Calculated properties

- Sr₄AuIn in Pnma: r²SCAN ⟨q_Bader⟩(Sr) 1.17 e, ⟨q_Bader⟩(Au) -2.42 e, ⟨q_Bader⟩(In) -2.27 e
- SrAl2Ge2O8 in P-3, at 300 K: r²SCAN median phonon mean free path for heat conduction 22 nm, median velocity of the phonons responsible for heat conduction 2.7 km s⁻¹, median phonon lifetime (heat-carrying modes) 7.7 ps
- TiO₂ in C2/m: r²SCAN convex hull distance ΔE_hull 48 meV/atom, atomisation energy per atom 6.73 eV atom⁻¹, ρ 4.03 g cm⁻³; vs experimental value: TiO2 (phase not stated): density = 4.25 g/cm³ (theoretical density); TiO2 (tetragonal): cohesive energy = 1905 kJ/mol (atomization energy at 0 K)
- PbCu₂(SeO₃)₃ in P1̄: r²SCAN+U Cu spin moment magnitude (with SOC) 0.71 Bohr magnetons
- Ca₂PdO₃ in Immm: r²SCAN convex hull distance ΔE_hull 59 meV/atom, atomisation energy per atom 5.13 eV atom⁻¹, ρ 4.95 g cm⁻³
- SrPd4AlSn2 in R-3m: r²SCAN V_zz(Sr) -1.71 ×10²¹ V/m², asymmetry parameter η of the Sr EFG tensor 0.00, magnitude of C_Q(Sr) 12.6 MHz, highest Sr NQR frequency 2.10 MHz, V_zz(Al) -0.88 ×10²¹ V/m², asymmetry parameter η of the Al EFG tensor 0.00
- Mn(BH₄)₂ in P4̄n2: r²SCAN and HSE06 max. longitudinal piezo coefficient e 0.02 C/m², hydrostatic piezoelectric strain coefficient (magnitude) 0.0 pC/N, largest squared electromechanical coupling coefficient for thickness vibration 0.0 %, square of the largest thickness-shear coupling factor k 0.1 %, largest thin-film piezoelectric coefficient e_31,f 0.03 C/m², maximum energy harvesting figure of merit 0.03 GPa
- MgCdZnTe₃ in Imm2, (010) surface plane, 4.5 Å thick film: PET-OMAD-S+D3(BJ) (machine-learned potential) surface formation energy 0.47 J m⁻²
- Sc₂CF₂ in R3̄m, temperature: 600 K: r²SCAN+rVV10 lattice thermal conductivity 9.5 W/m-K, phonon thermal conductivity of the isotopically pure crystal 9.5 W/m-K, κ_L at 100 nm grain size 7.5 W/m-K, lattice thermal diffusivity 3.2 mm²/s, C_V per unit volume 3.01 MJ/(m³ K), anharmonic phonon linewidth as a percentage of phonon frequency (weighted by heat capacity) 3.4
- Be₂SeTe in P4̄m2, neutral Se-site vacancy (VSe), 32 atoms/cell: HSE computed maximum bandgap in the neighbourhood of the Fermi energy 2.042 eV, computed energy gap between occupied and unoccupied states 2.042 eV
- RbUOS₂ in P2₁/m: r²SCAN+rVV10 formation energy -2.13 eV atom⁻¹
- YPt₂CuAl in I4̄m2: r²SCAN ratio of absorption cross-section to particle volume for a small sphere suspended in water at wavelengths of 400 to 700 nm 22 μm²/μm³, ratio of absorption cross-section to particle volume for a small sphere suspended in water at wavelengths of 700 to 1350 nm 4.8 μm²/μm³
- 2H-TaS₂: optB86b-vdW ρ 7.09 g cm⁻³, energy relative to competing phases -8 meV/atom, total DOS at the Fermi energy 0.79 per eV per atom; vs experimental value: density = 6.86 g/cm³ (hexagonal)
- YAl₃Ge₃ in R3̄: r²SCAN ratio of absorption cross-section to particle volume for a small sphere suspended in water at wavelengths of 400 to 700 nm 7.6 μm²/μm³, ratio of absorption cross-section to particle volume for a small sphere suspended in water at wavelengths of 700 to 1350 nm 2.2 μm²/μm³
- HS2IO8 in P21/c: r²SCAN+rVV10 shifted to the HSE06 gap refractive index along c* at a wavelength of 589 nm 1.63, n (E ∥ b, λ = 589 nm) 1.91, n_a(589 nm) 1.94
- Hf₄ZrSe₁₀ in C2/m, sheet, 2 monolayers: GW (G₀W₀@r²SCAN) computed minimum direct band gap 2.042 eV
- MgFe₃B₄ in Cmcm: r²SCAN V_zz(Mg) 1.32 ×10²¹ V/m², asymmetry parameter η of the Mg EFG tensor 0.02, magnitude of C_Q(Mg) 6.37 MHz, highest Mg NQR frequency 1.91 MHz
- Ag₂SiF₈ in C2/m: r²SCAN V_zz(Ag) 19.7 ×10²¹ V/m², asymmetry parameter η of the Ag EFG tensor 0.49, V_zz(Si) 2.06 ×10²¹ V/m², asymmetry parameter η of the Si EFG tensor 0.00
- MoPd₈ in I4/mmm: r²SCAN ρ 11.76 g cm⁻³, energy relative to competing phases -43 meV/atom, atomisation energy per atom 4.36 eV atom⁻¹, total DOS at the Fermi energy 0.80 per eV per atom
- WS3 in P4/ncc: LDA (remark: doubtful: it includes the strain energy of another functional's geometry) formation energy -0.46 eV atom⁻¹
- HfPd₂Pt in P4/mmm: GGA-PBEsol average volume per atom 15.6 A^3/atom
- CeCu₄Hg in F4̄3m: r²SCAN avg. Bader vol. (Ce) 18.3 Å^3, avg. Bader vol. (Cu) 13.5 Å^3, avg. Bader vol. (Hg) 21.7 Å^3
- CsRbK₂Au₂P₂ in Pm: r²SCAN formation energy -0.58 eV atom⁻¹
- Ca₃YLu₂Ir₆ in Cmmm: GGA-PBEsol formation energy -0.45 eV atom⁻¹
- Sr₄CaCu in P4/mmm: r²SCAN (remark: doubtful) density of states N(E) averaged over approximately E_F ± 0.2 eV 1.074 states/eV per atom
- LiFeI4 in P-42c: r²SCAN+U+rVV10 paramagnetic Curie–Weiss temperature -62 K
- Sm2O2S in P-3m1, at 300 K: r²SCAN κ_ph ∥ a 16 W/m-K, LTC along the b-axis 16 W/m-K, lattice thermal conductivity κ_l in the c direction 11 W/m-K
- Ti₂PtSi₂ in C2/m: r²SCAN ρ × λ (worst axis) 25.5 ×10⁻¹⁶ Ω m²
- rock-salt PbSe in Fm-3m, neutral Se vacancy, Se-rich: r²SCAN+rVV10 formation energy without structural relaxation 2.65 eV, total moment difference (final − initial) 0.0 Bohr magnetons
- P63/mmc Cr2AlC(0001) on P6/mmm LaCu2(0001): r²SCAN+rVV10 ideal work of separation (W_sep) 3.76 J m⁻², closest atomic contact across the interface 2.37 Å, ΔΦ (Cr₂AlC relative to LaCu₂) 0.42 eV
- K₂PbHgI₄ in C2/m: r²SCAN+rVV10 convex hull distance ΔE_hull 64 meV/atom, atomisation energy per atom 2.50 eV atom⁻¹, ρ 5.11 g cm⁻³, ΔH_f (incl. SOC) -1.011 eV atom⁻¹
- CaMg₃₀VO₃₂ in P4/mmm, temperature: 600 K: r²SCAN+U frequency at which the normalised accumulated lattice thermal conductivity for 100 nm crystallites reaches 50% 150 cm^-1, frequency at which the normalised accumulated lattice thermal conductivity for 100 nm crystallites reaches 90% 338 cm^-1